We ran r2SCAN on RuPdP (space group #216) and found that its electrical resistivity at 300 K is 5.3 μΩ cm.
When HfRuRh$_2$B (space group #123) is calculated with r2SCAN, the electrical resistivity at 300 K is 37.9 μΩ cm.
We ran r2SCAN on TiNbGe$_2$Si$_2$ (space group #5) and found that its electrical resistivity at 300 K is 14.6 μΩ cm.
We ran r2SCAN on ScHf2N3 (space group Immm) and found that its electrical resistivity at 300 K is 11.9 μΩ cm.
We ran r2SCAN on Ba$_2$Zn (space group #139) and found that its electrical resistivity at 300 K is 45.0 μΩ cm.
We ran r2SCAN on ThCu2 (space group P6/mmm) and found that its electrical resistivity at 300 K is 25.0 μΩ cm.
We ran r2SCAN on Mg2Rh (space group C2/c) and found that its electrical resistivity at 300 K is 14.2 μΩ cm.
When V$_4$InAlC$_2$ (space group #187) is calculated with r2SCAN, the electrical resistivity at 300 K is 25.5 μΩ cm.
We ran PBEsol on AlB2-type TiB$_2$ (remark: doubtful: two programs disagree under PBEsol) and found that its electrical resistivity at 300 K is 6.4 μΩ cm. Experiment gives it a resistivity of 9 μΩ cm (C32 hexagonal).
When Ta$_3$MoGe$_2$C$_2$ (space group #156) is calculated with PBEsol, the electrical resistivity at 300 K is 24.8 μΩ cm.
When LaAuAl5 (space group P4/mmm) is calculated with r2SCAN, the electrical resistivity at 300 K is 22.6 μΩ cm.
When Nd2RhCu (space group P21/m) is calculated with r2SCAN, the electrical resistivity at 300 K is 36.6 μΩ cm.
We ran PBEsol on HfIrRhIn (space group #119) and found that its electrical resistivity at 300 K is 9.2 μΩ cm.
When Ni2Si (space group Pmmn) is calculated with PBEsol, the electrical resistivity at 300 K is 11.6 μΩ cm. In the lab, Ni2Si (orthorhombic, Pnma) shows a resistivity of 25 μΩ cm (approximate).
When Mg2PdIn (space group P4/mmm) is calculated with r2SCAN, the electrical resistivity at 300 K is 6.2 μΩ cm.
When Co$_4$Pt (space group #87) is calculated with PBEsol, the electrical resistivity at 300 K is 4.6 μΩ cm.
We ran r2SCAN on Pd3Bi2S2 (space group I213) and found that its electrical resistivity at 300 K is 40.0 μΩ cm.
We ran PBEsol on CrMnIr2 (space group P4/mmm) and found that its electrical resistivity at 300 K is 14.0 μΩ cm.
We ran PBEsol on Mg$_3$Co$_2$Ga$_7$ (space group #15) and found that its electrical resistivity at 300 K is 39.0 μΩ cm.
We ran PBEsol on RuIn2 (space group P4/mmm) and found that its electrical resistivity at 300 K is 6.7 μΩ cm.
We ran r2SCAN on IrNiCu4 (space group P4/mmm) and found that its electrical resistivity at 300 K is 9.8 μΩ cm.
We ran r2SCAN on YRu$_2$Ge$_2$ (space group #139) and found that its electrical resistivity at 300 K is 20.0 μΩ cm.
When TaNb$_6$Ag (space group #200) is calculated with PBEsol (remark: doubtful), the electrical resistivity at 300 K is 158.9 μΩ cm.
We ran r2SCAN on WAgGa (space group #129) and found that its electrical resistivity at 300 K is 33.8 μΩ cm.